Calculated properties

## Rb4GeBr6 (space group R-3c)
r2SCAN+rVV10 results
electron effective mass m*: 4.20 m0

## InZnRhO4 (space group Imma)
AM05 results
electron effective mass m*: 0.51 m0

## Ca2LaMoO6 (space group P21/c)
r2SCAN+U results
electron effective mass m*: 1.30 m0

## Cd2Zn3SSe4 (space group C2)
HISS results
electron effective mass m*: 0.15 m0

## LuOBr (space group Pmmn), on the lattice of ScOBr
r2SCAN+rVV10+SOC results
electron effective mass m*: 0.71 m0

## CaAmV2O8 (space group #119)
r2SCAN results
electron effective mass m*: 11.00 m0

## β-BiB3O6
r2SCAN results
electron effective mass m*: 6.20 m0

## RbCr2F7 (space group #10)
r2SCAN+U results
electron effective mass m*: 1.80 m0

## Sr3V2O8 (space group C2), -0.8% biaxial strain in the (001) plane
PBEsol results
remark: doubtful
electron effective mass m*: 2.03 m0

## As2SO2 (space group #5)
LMBJ results
electron effective mass m*: 1.01 m0

## black P (space group Cmce)
HSE06 + spin-orbit coupling results
electron effective mass m*: 0.22 m0
measured: electron mass 0.38 m_e (black phosphorus, single crystal, cyclotron mass, field perpendicular to ab plane, 10.4 meV, cyclotron resonance)

## GaTaVO6 (space group #102)
r2SCAN+U results
electron effective mass m*: 14.00 m0

## CrGeS3 (space group R-3)
r2SCAN+rVV10 results
electron effective mass m*: 1.80 m0

## Rb3LiNp3S8 (space group R-3m)
r2SCAN+rVV10 results
electron effective mass m*: 6.10 m0

## Sr2HfS4 (space group #139)
r2SCAN+rVV10 results
electron effective mass m*: 0.26 m0

## C20H16Br2 (space group #2)
r2SCAN+D3(BJ) results
remark: doubtful
electron effective mass m*: 1.54 m0

## Fr2NaRuF6 (space group #225)
r2SCAN results
electron effective mass m*: 20.00 m0

## K4Mn3Cl10 (space group #139)
r2SCAN+U+rVV10 results
electron effective mass m*: 1.80 m0

## CaZrO3 (space group #148)
PBEsol+U results
electron effective mass m*: 1.77 m0

## Cs2PoOF4 (space group #63)
r2SCAN results
electron effective mass m*: 2.00 m0

## C16H12BrN3S (space group #2)
r2SCAN+rVV10 results
electron effective mass m*: 3.30 m0

## PbH4Se (space group #63)
r2SCAN+rVV10 results
electron effective mass m*: 0.33 m0

## SiBiTe3 (space group #148)
MS1 results
electron effective mass m*: 0.15 m0

## AgNiIrF6 (space group #163)
r2SCAN+U results
electron effective mass m*: 0.58 m0

## C6Br6 (space group #14), under biaxial strain of -0.75% in the (100) plane
rVV10 results
electron effective mass m*: 0.55 m0

## Sn3P4 (space group #215), under biaxial strain of +1.6% in the (111) plane
mBJ results
electron effective mass m*: 0.27 m0

## CsAlC2O6 (space group R-3)
mTASK results
remark: doubtful
electron effective mass m*: 1.77 m0

## KAgO2 (space group #47)
LDA (VWN) results
electron effective mass m*: 0.72 m0

## SrNiF4 (space group #63)
r2SCAN+U results
electron effective mass m*: 11.00 m0

## C10H8N2S (space group #2), under 1.5 GPa
HISS results
electron effective mass m*: 2.21 m0

## ScAl4N5 (space group #87)
TASK results
electron effective mass m*: 0.47 m0

## Cs2NaScP2 (space group Ibam)
r2SCAN+rVV10 results
electron effective mass m*: 0.54 m0